Calculated properties

tetragonal InNiZr₂ (space group P4/mmm, tetragonal) | HISS | unit-cell volume (Z = 1) 75.55 Å³
monoclinic AgAl₃ (space group P2/c, monoclinic) | r²SCAN | unit-cell volume (Z = 2) 130.8 Å³